Calculated properties

| formula | space group | theory | result |
|---|---|---|---|
| tungsten molybdenum sulfide (W3MoS8) | Imm2, orthorhombic | PET-MAD-S 1.6+D3(BJ) (machine-learned potential) | volume of the unit cell 430.0 Å³; number of formula units Z 2 |
| intermetallic CeCu4Ga4Al4 | I4/mmm, tetragonal | r2SCAN | volume of the conventional unit cell (Z = 2) 399.1 Å³ |